- K4IBr2Cl (space group I4/mmm, #139): PET-OMat-S (machine-learned potential) cell volume V 546.6 Å³, number of formula units Z 2
- intermetallic AgNiCuAl (space group Pmmm, #47): r2SCAN cell volume V (Z = 1) 52.58 Å³
- HgTe (space group F-43m): LDA cell volume V 269.1 Å³, number of atoms in the cell 8
- MoN (molybdenum mononitride) (space group P63/mmc, #194): r2SCAN+SOC cell volume V 79.90 Å³, number of atoms in the cell 8, volume per atom 9.988 Å³